Computed values

DFT (r2SCAN) gives CrRh4Al3 in Pmmm, no. 47 a mean Bader charge (Cr) of 0.92 e, a mean Bader charge (Rh) of -1.76 e and a mean Bader charge (Al) of 2.04 e.